DFT results

crystal  space group  case  functional  result
AlCdSbSe  R3m, rhombohedral  -  r²SCAN+rVV10 and r²SCAN  electron Fröhlich parameter αe 0.250; binding energy of the electron polaron 6.6 meV; polaron mass for electrons 0.13 m_0; hole Fröhlich parameter αh 0.460; h⁺ polaron binding energy 12 meV; polaron mass for holes 0.47 m_0
LaPb₂NaBr₈  P2/m, monoclinic  -  r²SCAN+rVV10  hull distance 65 meV atom⁻¹; atomisation energy per atom 3.48 eV/atom; density 4.79 g/cm^3; formation energy with SOC -1.480 eV/atom
β-K2SO4-type rubidium tetrachlorocobaltate  -  -  r²SCAN+U+rVV10  effective mass of electrons along the crystallographic a axis 9.8 m_0; electron mass parallel to the b-axis 11 m_0
Pt2Ni3Al5  P2/m  -1.2% uniaxial strain along [001]  DFT (r2SCAN)  longest center-to-vertex distance in the Pt coordination polyhedron 3.025 Å; mean transverse strain ε_trans 0.515 %
Rb₂UCl₆ (rubidium hexachlorouranate(IV))  P2₁/c, monoclinic  -  r²SCAN+U  formation energy from the elements -2.2 eV/atom
tetragonal scheelite bismuth vanadate  -  -  TM  calculated energy band gap 2.2 eV
InWO4  P21/c  -  r²SCAN+U  max. phonon frequency 839 cm⁻¹; centroid of the phonon DOS 353 cm⁻¹; Debye characteristic temperature from the first moment of the phonon spectrum 678 K; largest frequency gap in the phonon band structure 7 cm⁻¹; zero-point energy correction 65.7 meV atom⁻¹; specific isochoric heat capacity cv at T = 298 K 0.317 J/g·K
MnGe₂F₆  P2₁/c, monoclinic  -  r²SCAN+U  modulus of rigidity (G) 9.9 GPa; E 24.2 GPa; Poisson's ratio 0.22; density 3.50 g/cm^3; B 9.8 GPa; elastic anisotropy (universal index) 4.2